According to PBEsol, CoRh2Se4 (space group C2/m) (remark: other calculations of this phase find no net moment) has a total spin moment of 0.72 μB per formula unit.

At the r2SCAN+D4 level, WOS2 (space group P4212) shows a magnetic moment per formula unit of 0.00 μB.

According to r2SCAN+rVV10, beta-LiAsSe2 has a net magnetic moment of 0.00 μB per formula unit.

At the PBE level, Sb2O2(SO4) (space group P21212) shows a magnetic moment of 0.00 μB/formula unit.

According to r2SCAN+rVV10, KAuO2 (space group Pmmm) has a total magnetic moment per formula unit of 0.00 μB.

At the r²SCAN level, Ge1 H3 Rh1 Y2 (space group No. 38) shows a total magnetization per formula unit of 0.00 μB.

According to PBE, Mn1 O6 Se2 (space group No. 14) has a net moment per formula unit of 3.00 μB.

According to r2SCAN0, CaF2 (space group Fm-3m) has a total magnetization per formula unit of 0.00 μB.

At the r²SCAN level, As3 Na3 Pd1 (space group No. 12) shows a net magnetic moment of 0.00 μB/formula unit.

At the r²SCAN level, Mg1 O4 Tl1 V1 (space group No. 62) shows a total magnetization per formula unit of 0.00 μB.

At the r²SCAN level, Mg3 Mo1 O6 (space group No. 146) shows a magnetic moment of 0.00 μB/formula unit.

At the r²SCAN level, Cu1 F6 Hg1 Rb1 (space group No. 74) shows a total magnetization per formula unit of 0.00 μB.

At the r²SCAN level, tetragonal strontium tungstate shows a magnetic moment per formula unit of 0.00 μB.

According to r²SCAN, Cu1 K2 P1 (space group No. 63) has a total magnetization per formula unit of 0.00 μB.

According to r2SCAN+U, MgNi3O4 (space group Pm-3m) has a magnetic moment of 0.00 μB/formula unit.

At the r²SCAN level, Cu2NiSnS5 (space group R3m) shows a total magnetic moment of 0.00 μB/formula unit.